Rh2O3(II)-type Al2O3, self-trapped electron polaron; DFT-r2SCAN (remark: no self-trapped carrier was found); stabilisation energy of the self-trapped state: 0.00 eV
pyrite-type GeN2 (space group Pa-3), small hole polaron; DFT-r2SCAN (remark: no self-trapped carrier was found); stabilisation energy of the self-trapped state: 0.00 eV
monoclinic Ca4SrO5 (space group C2/m), self-trapped electron polaron; DFT-r2SCAN (remark: no self-trapped carrier was found); stabilisation energy of the self-trapped state: 0.00 eV
orthorhombic NaKTe (space group Pnma), small hole polaron; r2SCAN+rVV10; stabilisation energy of the self-trapped state: 0.07 eV; height of the level above the top of the valence band: 0.47 eV; energy cost of the lattice distortion: 0.40 eV